Simulation summary

- C20H12Cl2N2 in P-1: r2SCAN+rVV10 hull distance 290 meV per atom, cohesive energy Ec 5.38 eV atom⁻¹, ρ_calc 1.52 g/cm^3